Q: What does r2SCAN give for Mo3Co3C (Fd-3m)?
A: The αV/3 at room temperature is 8.9 ppm/K, the mean αL (300–1000 K) is 9.7 ppm/K, the coefficient of thermal expansion at room temperature in the full quasiharmonic approximation is 9.4 ppm/K, the electronic part of the thermal expansion is 0.1 ppm/K, the average Gruneisen parameter at room temperature is 2.14 and the thermal pressure coefficient γV at room temperature is 6.6 MPa/K.

Q: What does r²SCAN+rVV10 give for Al₂MgSe₄ (R-3m)?
A: The αV/3 at room temperature is 8.7 ppm/K, the mean αL (300–1000 K) is 9.4 ppm/K, the coefficient of thermal expansion at room temperature in the full quasiharmonic approximation is 9.3 ppm/K, the average Gruneisen parameter at room temperature is 0.54, the thermal pressure coefficient γV at room temperature is 0.84 MPa/K and the volumetric expansion from zero-point vibrations relative to the static lattice is 0.45 % of volume.